According to r2SCAN meta-GGA, CsGa₂AsS₂ [P4̄m2, No. 115] has a unit-cell volume (Z = 1) of 152.0 Å³.

At the MACE-MPA-0 (machine-learned potential) level, CdZnSSe [P3m1, No. 156] shows a unit-cell volume (4 atoms) of 99.48 Å³.

According to MACE-MPA-0 (machine-learned potential), UPd₅Al₂ [I4/mmm, No. 139] has a unit-cell volume of 257.1 Å³ and a number of atoms in the cell of 16.

At the DFT (PBEsol) level, LaCoAl₄ [Cmcm, No. 63] shows a unit-cell volume of 431.5 Å³, a number of formula units Z of 4 and a volume per atom of 17.98 Å³.

According to optB86b-vdW, CsTi2Ta2Ru7Sb6 [I-4m2] has a unit-cell volume of 744.8 Å³, a number of atoms in the cell of 36 and a volume per atom of 20.69 Å³.

At the DFT (PBEsol) level, DyPtSb [I-4m2] shows a unit-cell volume of 140.0 Å³ and a number of atoms in the cell of 6.

According to r2SCAN meta-GGA, Ag₂HgGeSe₂S₂ [P1, No. 1] has a unit-cell volume (16 atoms) of 394.1 Å³.

According to DFT (PBE), SrBaZr₂O₆ [Pmm2, No. 25] has a unit-cell volume of 148.9 Å³ and a number of formula units Z of 1.

According to r2SCAN meta-GGA, ZnIr₂Se₄ [C2/m, No. 12] has a unit-cell volume of 274.8 Å³ and a number of formula units Z of 2.

At the MACE-MPA-0 (machine-learned potential) level, Ti₂Rh₂GaAl [P6̄m2, No. 187] shows a unit-cell volume (6 atoms) of 89.43 Å³.

At the OFR2 level, InGaAl2N3Sb [Pm] shows a unit-cell volume of 134.1 Å³ and a number of atoms in the cell of 8.

At the r2SCAN meta-GGA level, RaPbTeO₆ [P312, No. 149] shows a unit-cell volume (Z = 1) of 155.7 Å³.

According to DFT (PBE), zinc-blende GaSb [F-43m] has a unit-cell volume of 239.9 Å³ and a number of atoms in the cell of 8.

At the r2SCAN meta-GGA level, Mg2TeO4F2 [C2/m] shows a unit-cell volume of 209.7 Å³ and a number of atoms in the cell of 18.

According to r2SCAN meta-GGA, Li2SrSn [Fm-3m] has a unit-cell volume of 368.8 Å³ and a number of atoms in the cell of 16.

According to DFT (PBEsol), Pr2Zn4AsSe3S2 [R3m] has a unit-cell volume (hexagonal axes) of 830.9 Å³ and a number of atoms in the cell of 36.

At the BLYP level, MgCdTeS [Pm] shows a unit-cell volume of 260.2 Å³ and a number of formula units Z of 2.

According to MACE-MPA-0 (machine-learned potential), Mg2Hg2ZnCd3S8 [Pm] has a unit-cell volume of 398.0 Å³ and a number of formula units Z of 1.

At the PET-OMAD-S (machine-learned potential) level, Rb₂H₂S [I4/mmm, No. 139] shows a unit-cell volume of 223.8 Å³ and a number of formula units Z of 2.

At the PET-OMat-S+D3(BJ) (machine-learned potential) level, HgCd₆SeTe₆ [R3m, No. 160] shows a unit-cell volume (hexagonal axes, Z = 3) of 1425 Å³ and a volume per atom of 33.94 Å³.

According to r2SCAN meta-GGA, V₄TaIr₅ [P4/mmm, No. 123] has a unit-cell volume (Z = 1) of 141.3 Å³.

At the DFT (PBE) level, Pd₅Ni₂Cu₃B₂ [F4̄3m, No. 216] shows a unit-cell volume of 1179 Å³, a number of formula units Z of 8 and a volume per atom of 12.28 Å³.

According to vdW-DF-cx, AsTeCl [P63mc] has a unit-cell volume (Z = 2) of 158.2 Å³ and a volume per atom of 26.36 Å³.

According to r2SCAN meta-GGA, α-tin(II) selenide has a unit-cell volume (8 atoms) of 224.4 Å³.